First-principles data

| Crystal | Symmetry | Case | Method | Mean binding energy of the Li [eV] | Mean voltage for removing all the Li [V] | Swelling with the Li, against the emptied crystal [%] | Energy above rivals with all the Li removed [meV per atom] | Specific energy as a cathode for Li [Wh/kg] |
|---|---|---|---|---|---|---|---|---|
| Co₁₁Li₂₂O₂₀F₄ | No. 5 | element: Li | r2SCAN+U | 3.23 | 3.23 | 36.1 | 247 | 1593 |